Calculated properties

rev-vdW-DF2 predicts that NaAsS2 in Cc has a net moment of 0.00 μB/formula unit.

r²SCAN predicts that Pd2Ba3 in R-3m has a total spin moment per formula unit of 0.00 μB.

r²SCAN predicts that ReHg2F6 in C2/m has a magnetic moment of 0.00 μB per formula unit.

r2SCAN+rVV10 predicts that Hf3Lu8Se18 in C2 has a total magnetic moment of 0.00 μB per formula unit.

HSE gives NdRbO2 in R-3m (remark: other calculations of this phase find no net moment) a magnetic moment of 3.0 μB per formula unit.

r²SCAN gives Ta5NbC4 in C2/m a net moment of 0.00 μB/formula unit.

r2SCAN+rVV10 gives SnSr2Te3 in I4/mmm a total magnetic moment of 0.00 μB per formula unit.

HSE03 gives CoV in Pm-3m a net magnetic moment of 2.02 μB/formula unit.